Meep, on r2SCAN predicts that orthorhombic LaMn2O8Sr3 (Amm2) has a wire-grid extinction ratio at 248 nm of 17.1 dB and a wire-grid transmittance at 248 nm of 54 %.

Meep, on r2SCAN gives hexagonal AuHg (P63/mmc) a wire-grid extinction ratio at 248 nm of 14.5 dB and a wire-grid transmittance at 248 nm of 39 %.